Within self-consistent phonons (a learned potential corrected by r²SCAN+rVV10, on DFT's structure as the potential relaxed it when warm), Rb$_{2}$KBi in #194 (temperature: 600) is found to have a lattice anharmonicity σ at 600 K (SCPH with an r²SCAN-corrected force field, zero-point effects omitted) of 0.45.